First-principles data

1. Bi<sub>2</sub>GeSe<sub>4</sub> (space group R3m): r2SCAN+SOC (remark: The undoped crystal's own electrons and holes change the coefficient by 10 μV/K or more up to 10¹⁹ per cm³ at 300 K, up to 10²⁰ at 600 K and up to 10²⁰ at 900 K, and the second set's often at heavier doping and lower temperature too. Those values, of which some even have their sign reversed, hang on the overlap, and on giving electrons and holes the same relaxation time. r2SCAN can close a real gap. HSE06 gives these bands a gap of 0.03 eV) a-axis electrical conductivity per relaxation time σ/τ of the undoped material at 300 K 2.7 ×10¹⁸ per Ω m s, a-axis electrical conductivity per relaxation time σ/τ of the undoped material at 600 K 6.4 ×10¹⁸ per Ω m s, a-axis electrical conductivity per relaxation time σ/τ of the undoped material at 900 K 10 ×10¹⁸ per Ω m s, relaxation-time-normalized electrical conductivity of the undoped crystal parallel to the c axis at 300 K 1.2 ×10¹⁸ per Ω m s, relaxation-time-normalized electrical conductivity of the undoped crystal parallel to the c axis at 600 K 2.2 ×10¹⁸ per Ω m s, relaxation-time-normalized electrical conductivity of the undoped crystal parallel to the c axis at 900 K 3.3 ×10¹⁸ per Ω m s
2. Ba<sub>3</sub>In<sub>2</sub>P<sub>4</sub> (space group C2/c): r2SCAN+SOC σ/τ (undoped, best-conducting axis, 900 K) 0.0010 ×10¹⁸ per Ω m s, undoped conductivity-to-relaxation-time ratio in the second most conductive principal direction at 900 K 0.00064 ×10¹⁸ per Ω m s, σ<sub>3</sub>/τ (undoped, 900 K) 0.00060 ×10¹⁸ per Ω m s